formula & symmetry & functional & remark & result \\
\hline
BaMgTe$_{2}$ & R$\bar{3}$m, rhombohedral & DFT (PBE) & - & total magnetic moment 0.00 μB/formula unit \\
Na$_{2}$PbSn & R3m, rhombohedral & r2SCAN+rVV10 & - & magnetic moment per formula unit 0.00 μB \\
NaV$_{3}$Se$_{4}$ & C2/m, monoclinic & r2SCAN+rVV10 & - & total magnetic moment 0.00 μB/formula unit \\
ZnNiFeGaO$_{5}$ & P$\bar{1}$, triclinic & r2SCAN+U & - & magnetic moment 0.00 μB per formula unit \\
CaGa2Te4 & I-4 & DFT (r2SCAN) & - & total spin moment 0.00 μB/formula unit \\
Ga$_{3}$Te$_{2}$Se & Cm, monoclinic & rev-vdW-DF2 & - & total magnetic moment 0.00 μB per formula unit \\
BiTeI6 & R3 & rev-vdW-DF2 & - & net magnetic moment 0.98 μB/formula unit \\
CrMn$_{2}$Si$_{6}$ & C222, orthorhombic & DFT (r2SCAN) & - & magnetic moment per formula unit 0.00 μB \\
TlCl$_{2}$ & I4$_{1}$/a, tetragonal & DFT (r2SCAN) & - & net moment per formula unit 0.00 μB \\
NiZr$_{3}$Te$_{6}$ & P$\bar{1}$, triclinic & DFT (r2SCAN) & - & magnetic moment 0.00 μB/formula unit \\
ReNb2S2Se4 & P3m1 & r2SCAN+rVV10 & another spin order may be lower & net moment per formula unit 1.01 μB \\
Eu2AlSiO6 & I4/mmm & DFT (r2SCAN) & the magnetic order is undecided & net moment 13.0 μB/formula unit \\
Mo3MnSe8 & R-3m & hybrid DFT (HSE06) & doubtful; another spin order may be lower & net moment 0.79 μB/formula unit \\
Sc$_{5}$SbTe$_{4}$ & I4/m, tetragonal & vdW-DF3-opt2 & - & total spin moment per formula unit 0.00 μB \\
Mn2CoSn & F-43m & DFT-LDA & other calculations of this phase find no net moment & magnetic moment 3.00 μB per formula unit \\
CuRh2F11 & Iba2 & r2SCAN+rVV10 & - & total magnetic moment 4.00 μB per formula unit \\